First-principles data

We ran r²SCAN on Cu2NiSn (Pmmn) and found that its DOS at EF with SOC is 0.39 per eV per atom.

When SmGaSb2 (C2221) is calculated with r²SCAN+rVV10, the DOS at EF with SOC is 0.20 per eV per atom.

When Zr2AgAu (Pmma) is calculated with r²SCAN, the DOS at EF with SOC is 0.53 per eV per atom.

We ran r²SCAN on LiBaPu2N4 (Cmcm) and found that its DOS at EF with SOC is 0.34 per eV per atom.

We ran r²SCAN on PuAgAsO (P4/nmm) and found that its DOS at EF with SOC is 0.50 per eV per atom.

When MgPtIn (P-62m) is calculated with r²SCAN, the DOS at EF with SOC is 0.33 per eV per atom.

When Hf2ZrAl (P4/mmm) is calculated with r²SCAN, the DOS at EF with SOC is 0.83 per eV per atom and the E_coh with spin-orbit coupling is 5.57 eV atom⁻¹.

When EuOsSi (P4/nmm) is calculated with r²SCAN, the DOS at EF with SOC is 0.87 per eV per atom.

When americium antimonide (AmSb) (Fm-3m) is calculated with r²SCAN+rVV10, the DOS at EF with SOC is 1.74 per eV per atom.

When Hf6GaP2 (P-62m) is calculated with r²SCAN, the DOS at EF with SOC is 0.23 per eV per atom.

When SrAg2BiSb (P4/nmm) is calculated with r²SCAN+rVV10, the DOS at EF with SOC is 0.26 per eV per atom.

When TaNi2Cu (I4/mmm) is calculated with r²SCAN, the DOS at EF with SOC is 0.56 per eV per atom and the E_coh with spin-orbit coupling is 5.33 eV atom⁻¹.